Calculated properties

Formula & Space group & Functional & Remark & Net moment [μB per atom] \\
\hline
GaC & P-1 & r2SCAN+rVV10 & - & 0.00 \\
CuMgMo2N2 & P63/mmc & r²SCAN & the magnetic order is undecided & 0.00 \\
Sn2VF6 & P-3m1 & r2SCAN+U & - & 0.00 \\
Zr$_{3}$PtN & Cmcm & r²SCAN & - & 0.00 \\
Sr2FeO3H & Immm & r2SCAN+rVV10 & - & 0.58 \\
BaCrF5 & C2/c & r2SCAN+U & - & 0.00 \\
CsPuCl$_{6}$ & P$\bar{3}$1c & r2SCAN+rVV10 & - & 0.00 \\
RbCr3O8 & C2/m & HSE06 & - & 0.00 \\